Within HSE06+D3, Bi14Te13S8 in R3 is found to have a total spin moment of 0.00 μB/formula unit. Na2AgAs in Cmcm, no. 63 was studied in r²SCAN+rVV10, where its total spin moment equals 0.00 μB/formula unit. ZnZr2N2Cl4 in R-3m was studied in r²SCAN+rVV10, where its total spin moment equals 0.00 μB/formula unit. Within r²SCAN, Lu2ThS4 in Cmmm is found to have a total spin moment of 0.00 μB/formula unit. Within r²SCAN, Rb2Po2O5 in Imm2, no. 44 is found to have a total spin moment of 0.00 μB/formula unit. Within r²SCAN+rVV10, RbB4CN3 in Amm2, no. 38 is found to have a total spin moment of 0.00 μB/formula unit. LuTeVO6 in P-31c, no. 163 was studied in r²SCAN, where its total spin moment equals 0.00 μB/formula unit. Within r²SCAN+rVV10, GeOsS in P2_12_12_1, no. 19 is found to have a total spin moment of 0.00 μB/formula unit. inverse spinel NFO in Imma, no. 74 was studied in r²SCAN+U, where its total spin moment equals 2.00 μB/formula unit. Within r²SCAN, ErTi2Fe9 in R-3m, no. 166 (remark: 4f moments left out) is found to have a total spin moment of 17.62 μB/formula unit. pyrite-type NiSe2 in Pa-3 was studied in r²SCAN, where its total spin moment equals 0.00 μB/formula unit. Within HSE06, CaBi2SnO6 in R3 is found to have a total spin moment of 0.00 μB/formula unit.